compound, space group, method, bulk elastic modulus [GPa]
glaserite-type K3NaCr2O8, -, DFT-r2SCAN, 35
Sc4SiTe2S, P2/m, DFT-r2SCAN, 77
Al2SnSe, "I-42d, No. 122", DFT-r2SCAN, 53
ScHfPt6, "P4/mmm, No. 123", DFT-r2SCAN, 234
K2Mo2O5(C2O4)2·2H2O, "P21/c, No. 14", r²SCAN+U+rVV10, 26
CuMg30NiO32, "P4/mmm, No. 123", r²SCAN+U, 168
C8H16Au2N8Ni, "C2/m, No. 12", r²SCAN+rVV10, 16
silver antimony diselenide (AgSbSe2), "C2/c, No. 15", r²SCAN+rVV10, 26
Ta2PtC, R-3m, DFT-r2SCAN, 268
MgNiIn4, "Cmcm, No. 63", r²SCAN+rVV10, 67
Y2GaGe, "P21/m, No. 11", DFT-r2SCAN, 80
La4N3F, "Cmmm, No. 65", DFT-r2SCAN, 117
Pb6Mg4Se4TeS5, "Pm, No. 6", PET-MAD-S 1.6 (machine-learned potential), 50
Ti3Fe3BeSi2, P-62m, DFT-r2SCAN, 137
AgInGa, "Fmmm, No. 69", DFT-r2SCAN, 65
Nb2ON2F, Cmmm, DFT-r2SCAN, 254
AgAsO4, "C2/c, No. 15", DFT-r2SCAN, 28
Fe2MnPd, "Fm-3m, No. 225", DFT-PBEsol, 153
SmAgAs2, "Pnma, No. 62", DFT-r2SCAN, 83
VTc, Pm-3m, DFT-r2SCAN, 273
SrLaZnSbO6, "P21, No. 4", DFT-r2SCAN, 147
Ba2Ga3Al5, "Ibam, No. 72", DFT-r2SCAN, 57
MnGe2Se4, "R-3m, No. 166", DFT-r2SCAN, 33
Ca2Rh3As, R-3m, HSE12s, 128